- monoclinic Cu3VO5 (copper vanadium oxide) in C2/m, #12: r2SCAN+U calculated band-gap energy 0.0 eV
- tetragonal intermetallic Tb5Au2Bi in I4/mcm, #140: r²SCAN K0 66 GPa
- CoSi/InGaP2 (001) Schottky junction: r²SCAN interfacial energy γ 1.70 J m-2
- orthorhombic intermetallic La2Ni4Cu5 in Fmmm, #69: r²SCAN plasma energy ħω_p 3.14 eV, RMS Fermi velocity 3.76 ×10⁵ m/s, resistivity–mean free path product (ρλ) 19.8 ×10⁻¹⁶ Ω m², min. plasma freq. 2.77 eV, ωp,max 3.75 eV, electrical resistivity times electron mean free path (ρ·λ) for transport along the best axis 14.4 ×10⁻¹⁶ Ω m²